monoclinic Mg2SnS3O [#8] by DFT-r2SCAN → conventional cell volume (Z = 2) 300.4 Å³
orthorhombic LiBr·H2O [#63] by DFT-r2SCAN → cell volume V 507.2 Å³, number of atoms in the cell 40, volume per atom 12.68 Å³
orthorhombic La2CuAsS5 [#46] by PET-OMat-S (machine-learned potential) → unit cell volume (36 atoms) 766.8 Å³, volume per atom 21.30 Å³
TiW2Se6 [R-3] by DFT (LDA) → volume of the conventional unit cell (hexagonal axes) 523.6 Å³, number of atoms in the cell 27, volume per atom 19.39 Å³
tetragonal chromium niobate (CrNbO4) [#109] by r2SCAN+U → conventional cell volume 261.6 Å³, number of formula units Z 4
cubic TiTaWPt [#216] by PET-MAD-S 1.6 (machine-learned potential) → cell volume V 256.4 Å³, number of formula units Z 4
tetragonal Cu6GaGe [#123] by DFT-r2SCAN → unit-cell volume 97.92 Å³, number of atoms in the cell 8
hexagonal Ti3Ni2Ga3 [#189] by DFT-PBEsol → unit cell volume 113.8 Å³, number of atoms in the cell 8
monoclinic BiSbSe2I2 [#11] by PBE+D3(BJ) → unit cell volume (Z = 2) 376.4 Å³, volume per atom 31.37 Å³
hexagonal WSSe [#187] by PBE+D3(BJ) → volume of the unit cell (6 atoms) 111.5 Å³
Sc3Zr3Ni2 [Amm2] by BEEF-vdW → unit cell volume (Z = 2) 323.5 Å³, volume per atom 20.22 Å³
rhombohedral Al2Mo3W2 [#166] by r2SCAN+D3(BJ) → unit cell volume (hexagonal axes) 321.0 Å³, number of formula units Z 3